{"compound": "F6 In1 Tl2 V1", "space_group": "P-1", "method": "r²SCAN+U", "V local moment [Bohr magnetons]": 1.53}
{"compound": "Ge1 Nb2 Si1 Y2", "space_group": "P4mm", "method": "DFT (r2SCAN)", "Nb local moment [Bohr magnetons]": 0.06}